r2SCAN+rVV10 gives non-crystalline Sb₃Se₇ a ΔEf of -0.103 eV per atom.

r2SCAN+D3 predicts that non-crystalline Te-Ge-Ga (28 at.% Ge and 7 at.% Ga, balance Te) (remark: a learned potential made the glass) has a formation energy E_f of -0.008 eV per atom.

r2SCAN predicts that non-crystalline magnesium silicon aluminum oxide (Mg₀.₄₃Si₀.₃₁Al₀.₂₆O₁.₄₄) (remark: a learned potential made the glass) has a formation energy E_f of -2.975 eV per atom.

r2SCAN gives amorphous Mg43Al30Si27 oxide (remark: a learned potential made the glass) a formation energy E_f of -2.976 eV per atom.